DFT results

| compound | symmetry | system | theory | remark | result |
|---|---|---|---|---|---|
| tetragonal Ga₂IrSc₅ | I4/mcm, tetragonal | - | DFT-r2SCAN | - | interband ε2 (3 eV) 11; interband ε2 (5 eV) 7.6 |
| orthorhombic In₂CdPd₃Y₃ | Amm2, orthorhombic | - | DFT-PBEsol | - | formation energy -0.82 eV per atom |
| hexagonal NbTa₃C₂N₂ | P-6m2, hexagonal | - | DFT-HSE06 | - | density of states within about 0.4 eV of the Fermi level 0.418 states/eV per atom |
| SnHPO3 | Cc | - | DFT-r2SCAN | - | refractive indices for light polarised (at θ = 32° from z and φ = 0° from x) 1.831; refractive indices for light polarised (along b) 1.882; refractive indices for light polarised (at θ = 58° from z and φ = 180° from x) 1.892 |
| orthorhombic V₃BO₆ | Pnma, orthorhombic | - | r2SCAN+U+rVV10 | - | density 4.50 g/cm³; energy above competing phases 0 meV/atom |
| rhombohedral Al₃Pt₂Co₃ | R-3m, rhombohedral | - | EAM (force field) | - | volume 13.2 Å³ per atom |
| cubic Cr₄AlAuS₈ | F-43m, cubic | at T = 300 K | DFT-r2SCAN | - | median free path (heat carriers) 15 nm; median speed (heat carriers) 2.4 km/s; median lifetime (heat carriers) 8.8 ps |
| orthorhombic ScSbTe₃ | Pnma, orthorhombic | point defect Te_Sb, defect formation energy minimized over growth conditions | r2SCAN+rVV10 with HSE06 band edges | - | formation energy with Fermi level at valence band top (charge +1) 0.31 eV; formation energy with Fermi level at valence band top (charge 0) 0.85 eV; formation energy with Fermi level at valence band top (charge -1) 1.47 eV |
| ZnSc8Hf6N15 | R3m | - | DFT-r2SCAN | - | formation energy -2.01 eV per atom |
| triclinic MnAg₂KCl₈ | P-1, triclinic | - | r2SCAN+U+rVV10 shifted to the HSE06 gap | - | theoretical onset above band gap 0.22 eV; onset of direct absorption at 10 per μm 1.79 eV; efficiency of an ideal solar cell 0.5 μm thick by direct absorption 26.8 % |
| HfZrO4 | Pc | La on Hf's site next to Ta on Hf's site, an ordered alloy | PBE0 | - | transition level above valence band (+1/0) 0.98 eV; transition level above valence band (0/-1) 5.22 eV; transition level above valence band (-1/-2) 5.56 eV |
| PtAu2Zn | P4mm | - | DFT-r2SCAN | - | absorption of a small sphere in water (400 to 700 nm) 25 μm²/μm³; absorption of a small sphere in water (700 to 1350 nm) 3.1 μm²/μm³ |
| tetragonal LiK₂SbS₄ | I-42m, tetragonal | - | r2SCAN + SOC | - | valence spin splitting 0.00 meV; conduction spin splitting 0.00 meV |
| tetragonal TlLi₂ICl₂ | I-42m, tetragonal | - | DFT-HSE06 | - | lattice constant a 5.814 Å; lattice constant c 19.48 Å; density 4.197 g/cm³; mean distance to the nearest neighbour 2.620 Å |
| tetragonal TaYSi | I4/mmm, tetragonal | - | DFT-r2SCAN | - | formation energy -0.64 eV per atom |
| orthorhombic Ni₃Co₂La | Pmma, orthorhombic | - | DFT-r2SCAN | - | states at the Fermi level per eV per atom of its element (La 5d) 0.31; states at the Fermi level per eV per atom of its element (La 4f) 0.053; states at the Fermi level per eV per atom of its element (Co 3d) 0.67; states at the Fermi level per eV per atom of its element (Ni 3d) 0.46 |
| silver (111)/scandium disilicate (110) (thortveitite type) | - | - | r2SCAN+rVV10 with HSE06 band edges | - | electron barrier 1.87 eV |
| La2NiPtO6 | P21/c | - | r2SCAN+rVV10 | - | largest spin moment on one atom 1.619 μB |
| HoIBr2 | C2/m | - | r2SCAN+rVV10 shifted to the HSE06 gap | - | refractive index at 589 nm (at 27° from c) 1.96; refractive index at 589 nm (at 44° from a) 2.02; refractive index at 589 nm (along b) 2.04 |
| tetragonal Sn₂GaPd₉ | P4/mmm, tetragonal | - | DFT-r2SCAN | - | shear modulus 48.3 GPa; Young's modulus 132 GPa; Poisson ratio 0.37; density 11.2 g/cm³; hydrostatic bulk modulus 169 GPa; universal anisotropy index 1.2 |
| triclinic HfGeSn₂Se₈ | P-1, triclinic | - | r2SCAN+D3(BJ) | - | volume 25.6 Å³ per atom |
| Ca3RhO6 | R-3 | at 600 K | DFT-r2SCAN | - | cubic forces at classical thermal displacements percent of harmonic 23; four phonon percent of heat carrying phonons scattering 7; tunnelling percent of conductivity 18 |
| Ce7Ti4O6Se12 | Cm | - | DFT-r2SCAN | the magnetic order is undecided | largest atomic moment 1.02 μB; magnetisation 0.01 T; size of the spin polarisation at Fermi level 8 %; lead of parallel spins over the best other order -15 meV per magnetic atom |
| tetragonal Rh₂Hf₂La | I4/mmm, tetragonal | - | DFT-r2SCAN | - | nearest neighbours (Hf–Rh) 2.65 Å; nearest neighbours (La–Rh) 3.46 Å |